First-principles data

We ran BLYP on Ga2Al3P5 in R3m and found that its unit-cell volume (hexagonal axes) is 663.8 Å³ and its number of formula units Z is 3.
When CaNi2Si in P63/mmc is calculated with AM05, the unit cell volume (8 atoms) is 131.4 Å³ and the volume per atom is 16.42 Å³.
When SrAcGaO4 in I4mm is calculated with MACE-MPA-0 (machine-learned potential), the volume of the conventional unit cell (14 atoms) is 199.0 Å³ and the volume per atom is 14.22 Å³.
We ran DFT (r2SCAN) on TiTaCo6 in Amm2 and found that its unit cell volume (16 atoms) is 191.7 Å³.
When Y3In2Ga3N8 in Cm is calculated with PET-OMAD-S (machine-learned potential), the unit cell volume (32 atoms) is 390.8 Å³.
We ran AM05 on aluminium antimonide in P6_3/mmc and found that its volume of the conventional unit cell (Z = 2) is 92.82 Å³.
We ran r²SCAN+rVV10 on Ta3C2 in R-3m and found that its volume of the unit cell (hexagonal axes) is 190.6 Å³ and its number of formula units Z is 3.
When Ba2PdPtH8 in C2/m is calculated with SCAN+rVV10, the volume of the unit cell (Z = 2) is 333.1 Å³.
We ran PET-OMAD-S (machine-learned potential) on Ag2SnPbI6 in P4/m and found that its conventional cell volume (10 atoms) is 401.2 Å³.
We ran DFT (PBE) on WMo2N3 in P-3m1 and found that its unit cell volume is 122.1 Å³, its number of formula units Z is 2 and its volume per atom is 10.17 Å³.
We ran DFT (r2SCAN) on Y4PdS2 in Cmcm and found that its volume of the conventional unit cell (28 atoms) is 669.2 Å³.
We ran r²SCAN+rVV10 on Ag2GeS3 in Cc and found that its volume of the conventional unit cell (24 atoms) is 504.0 Å³.
When KMnGa2As in P4/mmm is calculated with DFT (r2SCAN), the volume of the unit cell (Z = 4) is 437.4 Å³.
We ran r²SCAN+U on Li2MnF4 in Pmmn and found that its unit cell volume is 171.5 Å³ and its number of formula units Z is 2.
We ran r²SCAN+rVV10 on NbVO2Br4 in C2 and found that its unit cell volume is 358.4 Å³ and its number of atoms in the cell is 16.
When Mg2Pd6Ag in P42/mnm is calculated with DFT (r2SCAN), the volume of the conventional unit cell is 277.9 Å³, the number of atoms in the cell is 18 and the volume per atom is 15.44 Å³.